| crystal | symmetry | functional | remark | result |
|---|---|---|---|---|
| Fm-3m Pt(100) on Pm-3m CsPbCl3(100) | - | r²SCAN+rVV10 | this method failed a lab check: work of separation | work of separation 0.889 J m⁻² |
| InAl3Sb4 | P-43m, cubic | r²SCAN + SOC | The undoped crystal's own electrons and holes change the coefficient by 10 μV/K or more up to 10¹⁸ per cm³ at 900 K, and the second set's often at heavier doping and lower temperature too. Those values hang on the gap, and on giving electrons and holes the same relaxation time. r2SCAN usually makes a gap too narrow. HSE06 gives these bands a gap of 1.27 eV | thermopower S (undoped, T = 600 K) -88 μV/K; thermopower S (undoped, T = 900 K) -58 μV/K |
| Hf2FeAl | P4/mmm, tetragonal | PBEsol | - | magnetic moment per atom 0.22 μ_B/atom |
| SrLaAuZn | F-43m, cubic | r2SCAN | - | interband contribution to ε2 at 3 eV 3.9; interband contribution to ε2 at 5 eV 5.5 |